First-principles data

Task: estimate the PBEsol+DMFT result for Ti<sub>2</sub>NbMoSe<sub>8</sub> (space group Cm, monoclinic) (+1.5% biaxial strain in the (100) plane).
Answer: electronic specific-heat coefficient γ 37.51 mJ/(mol K²)

Task: estimate the PBEsol+DMFT result for Lu3IrCo2 (space group P-3m1).
Answer: electronic specific-heat coefficient γ 12.192 mJ/(mol K²)